With Boltzmann equation in the hybrid HSE06, we obtain for La4Si3 (space group I-43d) a mean width of the phonons, as a share of their frequency, in HSE06 at 300 K of 2.0 %.

Calculations on VMo3 (space group Fm-3m) with PBEsol+SOC yield a volume of 14.7 Å³ per atom.

Calculations on CdMgYbP2 (space group P3m1) with DFT-r2SCAN yield a nearest neighbours (Mg–P) of 2.58 Å, a nearest neighbours (Cd–P) of 2.59 Å and a nearest neighbours (Yb–P) of 2.93 Å.

With r2SCAN+U shifted to the HSE06 gap, we obtain for AlMn3KO8 (space group Cm) an onset of direct absorption at 1 per μm of 3.33 eV, a calculated onset above band gap of 0.02 eV, an onset of direct absorption at 10 per μm of 3.71 eV, a direct absorption at 589 nm of 0.00 per μm and an efficiency of an ideal solar cell 0.5 μm thick by direct absorption of 1.9 %.

With DFT-r2SCAN, we obtain for Ga5Cu2Ca (space group Immm) a plasma frequency of 5.66 eV, a rms Fermi velocity of 9.19 ×10⁵ m/s, a resistivity times mean free path of 14.7 ×10⁻¹⁶ Ω m², a lowest plasma frequency of 4.89 eV, a highest plasma frequency of 6.66 eV and a resistivity times mean free path along best axis of 10.9 ×10⁻¹⁶ Ω m².

Calculations on Ga2La2Si (space group Cmcm) with DFT-r2SCAN yield a shear modulus of 45.5 GPa, a Young's modulus of 112 GPa, a Poisson ratio of 0.24, a density of 6.00 g/cm³, a hydrostatic bulk modulus of 71.0 GPa and a universal anisotropy index of 0.53.

Calculations on Sn-Zn-Ge-In-O glass (cation ratio Sn:Zn:Ge:In = 75:11:9:5) with r2SCAN+rVV10 (remark: a learned potential made the glass) yield a density of 6.375 g/cm³, a Young's modulus of 124.809 GPa, a mean coordination of the cations of 5.632, a mean bond length of 2.047 Å and a formation energy of -1.733 eV/atom.

With r2SCAN with HSE06 band edges, we obtain for a nickel-on-zirconium substitution in perovskite calcium zirconium sulfide (remark: further charges may be stable) an emission width at 300 K (electron capture at charge -1) of 0.38 eV.

With r2SCAN+rVV10, we obtain for MgRb4Cl6 (space group R-3c) a calculated least direct gap of 5.46 eV.

Calculations on an InxGa1−xAs (x = 0.5)/Al0.0625Ga0.9375As0.5625Sb0.4375 heterostructure grown on InP(001) with HSE06+SOC yield an electron barrier from the first layer into the second of 0.440 eV, a hole barrier from the first layer into the second of -0.328 eV, a calculated first layer's gap of 0.652 eV and a calculated second layer's gap of 0.764 eV.

Calculations on In2Mg6La (space group P4/mmm) with DFT-r2SCAN yield a field gradient Vzz (La) of 5.35 ×10²¹ V/m², a field gradient's asymmetry (La) of 0.00, a quadrupole coupling size (La) of 26.6 MHz, a highest NQR line (La) of 5.71 MHz, a field gradient Vzz (In) of 6.14 ×10²¹ V/m² and a field gradient's asymmetry (In) of 0.00.

Calculations on Rb2P3 (space group Fmmm) with DFT-HSE06 yield an electronic permittivity of 4.39, a refractive index of 2.10, a birefringence of 0.314, a reflectance below the gap of 0.125 and an electronic polarisability of 19.7 Å³ per formula unit.